Computed values

r²SCAN with HSE06 band edges predicts that Ga_Ge in alpha-quartz GeO2 (in the growth that favours it most) has a formation energy at the VBM for charge state +3 of -1.24 eV, a formation energy at the VBM for charge state +2 of 0.60 eV, a formation energy at the VBM for charge state 0 of 2.14 eV and a formation energy at the VBM for charge state -1 of 4.38 eV.